DFT results

crystal; space group; theory; net moment per magnetic atom with spins free to turn [μB]
Hg3O2(BF4)I2; P21/c; r2SCAN+rVV10; 0.00
Cu3FeRh4O9; #187; r2SCAN+U+rVV10; 0.00